Calculated properties

tetragonal BeMgGeTe4 (space group I-4) | DFT-HSE06 | computed VBM–CBM gap: 1.26 eV